We ran r²SCAN with spin–orbit coupling on Bi4O4Se3 [Amm2] (remark: The undoped crystal's own electrons and holes change the coefficient by 10 μV/K or more up to 10¹⁹ per cm³ at 600 K and up to 10¹⁹ at 900 K, and the second set's often at heavier doping and lower temperature too. Those values hang on the gap, and on giving electrons and holes the same relaxation time. r2SCAN usually makes a gap too narrow. HSE06 gives these bands a gap of 0.71 eV) and found that its undoped a-axis Seebeck coefficient at 600 K is 233 μV K⁻¹, its undoped a-axis Seebeck coefficient at 900 K is 159 μV K⁻¹, its Seebeck coefficient along b at zero doping and T = 300 K is 466 μV K⁻¹, its Seebeck coefficient along b at zero doping and T = 600 K is 239 μV K⁻¹ and its Seebeck coefficient along b at zero doping and T = 900 K is 145 μV K⁻¹.
We ran r2SCAN on the (116) surface of ScMn2Ga5 [I4/mmm] and found that its specific surface energy is 1.19 J/m^2.